Simulation summary

orthorhombic MnZr2N3 (Immm, orthorhombic)
functional: r2SCAN meta-GGA
bare Drude plasma energy: 3.11 eV
lowest plasmon excitation energy: 13.78 eV
absorptance averaged over the solar spectrum in the opaque limit: 58 %
light transmittance τ_v of a 10 nm layer: 34 %
average interband ε₂ between 800 and 2500 nm: 13

cubic Nb4Zn2C (Fd-3m, cubic)
functional: r2SCAN meta-GGA
bare Drude plasma energy: 2.12 eV
lowest plasmon excitation energy: 19.51 eV
plasmonic figure of merit −ε′/ε″ at 633 nm: 0.04
absorptance averaged over the solar spectrum in the opaque limit: 41 %
light transmittance τ_v of a 10 nm layer: 19 %
average interband ε₂ between 800 and 2500 nm: 43

monoclinic AgTe (C2/m, monoclinic)
functional: r2SCAN+rVV10
bare Drude plasma energy: 5.37 eV
minimum principal-axis bare plasma energy ħω_p,min: 1.86 eV
lowest plasmon excitation energy: 11.46 eV
absorptance averaged over the solar spectrum in the opaque limit: 51 %
hyperbolic bandwidth: 1.84 eV

ScRh4PdGa2 (P4/mmm)
functional: r2SCAN meta-GGA
bare Drude plasma energy: 2.83 eV
minimum principal-axis bare plasma energy ħω_p,min: 2.22 eV
lowest plasmon excitation energy: 13.47 eV
absorptance averaged over the solar spectrum in the opaque limit: 43 %
light transmittance τ_v of a 10 nm layer: 20 %
hyperbolic bandwidth: 0.00 eV